When S substituting for Po in FrLiZnPo2 in I-4m2 (1 in 10) is calculated with r2SCAN meta-GGA, the substitution energy is -0.87 eV. We ran HSE06 + spin-orbit coupling on hole transport in Tl$_{3}$VO$_{4}$ in Imm2, orthorhombic and found that its Seebeck coefficient at 300 K (doping 1e+18 per cm³) is 549 μV/K, its Seebeck coefficient at 300 K (doping 1e+19 per cm³) is 352 μV/K, its Seebeck coefficient at 300 K (doping 1e+20 per cm³) is 172 μV/K and its Seebeck coefficient at 300 K (doping 1e+21 per cm³) is 68 μV/K. We ran r2SCAN meta-GGA on the (H$_{\mathrm{i}}$–Au$_{\mathrm{Si}}$) defect complex in diamond cubic Si and found that its binding energy (positive if they attract) (Au_Si(0) + H_i(+1) → Au_Si–H_i(+1)) is 0.80 eV, its binding energy (positive if they attract) (Au_Si(-1) + H_i(+1) → Au_Si–H_i(0)) is 1.25 eV, its binding energy (positive if they attract) (Au_Si(0) + H_i(-1) → Au_Si–H_i(-1)) is 1.40 eV and its binding energy (positive if they attract) (Au_Si(-1) + H_i(-1) → Au_Si–H_i(-2)) is 1.11 eV. When the (100) surface of Hf3Sb in I-4 (11.1 Å film) is calculated with HSE03, the calculated band gap is 0.00 eV. We ran r²SCAN + spin-orbit coupling on Li$_{4}$UO$_{5}$ in I4/m, tetragonal and found that its valence spin splitting is 0.00 meV, its valence spin splitting coefficient α is 0.00 eV Å, its conduction spin splitting is 0.00 meV and its conduction spin splitting coefficient α is 0.00 eV Å. We ran r²SCAN+rVV10 with HSE06 band edges on Li on Cd's site in Cd3BeTe4 in P-43m and found that its transition level above valence band (0/-1) is 0.13 eV and its transition level below conduction band (0/-1) is 1.97 eV. When lithium niobate-type MgTiO$_{3}$ is calculated with r2SCAN meta-GGA, the largest shear thickness coupling k2 is 27.2 %, the largest clamped film e31f is 2.28 C/m² and the largest harvesting figure is 22.0 GPa. We ran r2SCAN meta-GGA on UNi$_{2}$SiC in Cmcm, orthorhombic and found that its states at the Fermi level is 0.73 per eV per atom. When GaBi in Fmmm is calculated with r²SCAN+rVV10, the calculated band gap with spin-orbit coupling is 0.00 eV. We ran r2SCAN meta-GGA on TiRh$_{4}$Ga$_{3}$ in P4/mmm, tetragonal and found that its states at the Fermi level is 0.41 per eV per atom. We ran AM05 on Ir2Rh3Pt2 in C2/m (remark: doubtful: it includes the strain energy of another functional's geometry) and found that its formation energy is 0.01 eV/atom. When NaFeMo$_{2}$O$_{8}$ in C2/c, monoclinic is calculated with r²SCAN+U, the energy above hull is 2 meV/atom and the density is 3.73 g/cm³. We ran Boltzmann equation in the hybrid HSE06 on La3BiO6 in Cmcm (temperature: 300) and found that its mean lattice thermal conductivity at 300 K by the Boltzmann equation in HSE06 is 3.81 W/(m K), its lattice thermal conductivity in its worst direction at 300 K by the Boltzmann equation in HSE06 is 2.39 W/(m K), its ratio of the best direction's lattice thermal conductivity to the worst's at 300 K by the Boltzmann equation in HSE06 is 2.24, its mean width of the phonons, as a share of their frequency, at 300 K by the Boltzmann equation in HSE06 is 3.43 % and its share of the lattice thermal conductivity that is tunnelling between modes at 300 K by the Boltzmann equation in HSE06 is 10.19 %. We ran r²SCAN+rVV10 on La$_{6}$Sb$_{3}$As$_{2}$P in C2/m, monoclinic and found that its states at the Fermi level is 0.066 per eV per atom. When Mg$_{5}$Pt$_{2}$Ga$_{5}$ in C2/m, monoclinic is calculated with r2SCAN meta-GGA, the interband ε2 (0.5 eV) is 83, the interband ε2 (0.75 eV) is 60, the interband ε2 (1 eV) is 50, the interband ε2 (1.25 eV) is 42, the interband ε2 (1.5 eV) is 32 and the interband ε2 (2 eV) is 21. When PbCuF$_{6}$ in P$\bar{1}$, triclinic is calculated with r²SCAN+U, the energy above hull is 0.0 meV/atom, the density is 5.84 g/cm³ and the formation energy with spin-orbit coupling is -1.980 eV/atom. We ran r2SCAN meta-GGA on a VPd$_{2}$ contact on 4H-SiC(000$\bar{1}$) and found that its interface energy is 1.17 J/m². We ran r²SCAN with HSE06 band edges on the S$_{\mathrm{P}}$ defect in LaZnPO in P4/nmm, tetragonal (under the most favorable growth conditions for the defect) and found that its formation energy with Fermi level in mid gap is 0.34 eV. When Fe4Co in R-3m is calculated with r2SCAN meta-GGA, the nearest neighbours (Fe–Fe) is 2.43 Å and the nearest neighbours (Fe–Co) is 2.44 Å. When ScPtF$_{6}$ in P$\bar{1}$, triclinic is calculated with r²SCAN+SOC, the density of states within about 0.2 eV of the Fermi level is 0.545 states/eV per atom. When CsTl$_{2}$Fe$_{3}$O$_{6}$ in P321, trigonal is calculated with r²SCAN+rVV10, the volume is 16.5 Å³/atom. When LiY3GeS7 in P63 is calculated with r2SCAN meta-GGA, the field gradient Vzz (Li) is 0.00 ×10²¹ V/m², the field gradient Vzz (Y) is -6.03 ×10²¹ V/m², the field gradient's asymmetry (Y) is 0.30, the field gradient Vzz (Ge) is -1.26 ×10²¹ V/m², the field gradient's asymmetry (Ge) is 0.00 and the quadrupole coupling size (Ge) is 5.98 MHz. When K2Zr(BO3)2 in R-3m is calculated with r2SCAN meta-GGA, the vibrational free energy (50 K) is 87 meV/atom, the vibrational free energy (100 K) is 85 meV/atom, the vibrational free energy (200 K) is 76 meV/atom, the vibrational free energy (298 K) is 59 meV/atom, the vibrational free energy (600 K) is -23 meV/atom and the vibrational free energy (1000 K) is -184 meV/atom. When NbAu$_{2}$ in P6/mmm, hexagonal is calculated with PBE+D3, the formation energy is -0.17 eV/atom. When the (001) surface of Pd3AgZn in C2/m (21.1 Å film) is calculated with N12, the density of states within about 0.2 eV of the Fermi level is 0.386 states/eV per atom. We ran r2SCAN meta-GGA on Y2NpPuO8 in Pmmm and found that its electron density of states mass is 3.1 m_e, its effective density of conduction states at 300 K is 1.4e+20 per cm³, its distance to the next conduction band of its spin is 0.01 eV, its distance to the conduction bottom of the other spin is 0.82 eV, its hole mass is 1.2 m_e and its hole density of states mass is 1.7 m_e. We ran r2SCAN meta-GGA on Ba$_{2}$Pd$_{3}$Ga$_{4}$Ge in P$\bar{4}$m2, tetragonal and found that its permittivity at 633 nm (ε1) is -12 and its permittivity at 633 nm (ε2) is 18. When HfCrFeAl in F$\bar{4}$3m, cubic is calculated with HSE06 hybrid DFT, the calculated band gap is 1.23 eV. When an YAs contact on AlGaSb$_{2}$(001) is calculated with r²SCAN with HSE06 band edges (remark: this method failed a lab check: a barrier's change between two contacts on one III–V crystal; this method failed a lab check: a barrier's change between two nitrides or other such compounds on Si or Ge), the electron barrier is 0.521 eV and the hole barrier is 0.327 eV. We ran r2SCAN meta-GGA on Dy2FeC4 in Ibam and found that its resistivity times mean free path along worst axis is 641 ×10⁻¹⁶ Ω m². When an interfacial Mg_Ge or Mg_Si defect in the Si$_{0.5}$Ge$_{0.5}$/Si(110) heterostructure (1.19×10¹⁴ atoms/cm²) is calculated with HSE06 hybrid DFT (remark: another sort of site lies lower; the alloy is an ordered stand-in), the segregation energy (from the interior of Si) is -0.52 eV, the segregation energy (from the interior of Si0.5Ge0.5) is 0.02 eV and the partition energy (inside Si0.5Ge0.5 less inside Si) is -0.54 eV. We ran r²SCAN+U on MnCmO4 in I41/amd and found that its quadrupole coupling size (O) is 4.98 MHz and its highest NQR line (O) is 1.49 MHz.